Calculated properties

InAl3As3Bi [P3m1] by DFT-r2SCAN → volume of the unit cell 211.2 Å³, number of atoms in the cell 8, volume per atom 26.40 Å³
HfCr [P-6m2] by MACE-MPA-0 (machine-learned potential) → volume of the unit cell (Z = 1) 35.28 Å³, volume per atom 17.64 Å³
CsLu2F7 [Cmmm] by DFT-r2SCAN → volume of the unit cell 337.2 Å³, number of atoms in the cell 20
PbClBr [Pnma] by DFT-r2SCAN → volume of the unit cell (Z = 4) 336.8 Å³
AlB2-type tantalum diboride by DFT-r2SCAN → volume of the unit cell (Z = 1) 27.38 Å³, volume per atom 9.126 Å³
NiZnTi2O6 [R3] by rigid-ion Morse (force field) → volume of the unit cell (hexagonal axes) 311.2 Å³, number of formula units Z 3
Zn2SeTe [R-3m] by DFT-PBEsol → volume of the unit cell (hexagonal axes) 244.9 Å³, number of formula units Z 3, volume per atom 20.41 Å³
barium indium oxide [C2/m] by PET-OMAD-S (machine-learned potential) → volume of the unit cell 306.9 Å³, number of formula units Z 2
Li2BaMgP2O8 [P-3] by PBEsol+D3 → volume of the unit cell 152.9 Å³, number of atoms in the cell 14
SnRe2S5Te [P3m1] by r²SCAN+D3(BJ) → volume of the unit cell 184.9 Å³, number of formula units Z 1, volume per atom 20.54 Å³
CdHgBr4 [P-4m2] by DFT (LDA) → volume of the unit cell 181.3 Å³, number of formula units Z 1
Ni2CuSn [I-4m2] by BEEF-vdW → volume of the unit cell (Z = 2) 109.5 Å³, volume per atom 13.69 Å³
KLaSiSe4 [P21] by DFT-r2SCAN → volume of the unit cell 417.3 Å³, number of formula units Z 2
Mg3Ge2CN6 [C2/m] by PET-OMAD-S (machine-learned potential) → volume of the unit cell (24 atoms) 290.8 Å³, volume per atom 12.12 Å³
In3B3P2Sb3As [P1] by DFT-r2SCAN → volume of the unit cell (Z = 1) 264.7 Å³
CaIrSi3 [I4mm] by DFT-r2SCAN → volume of the unit cell 172.9 Å³, number of atoms in the cell 10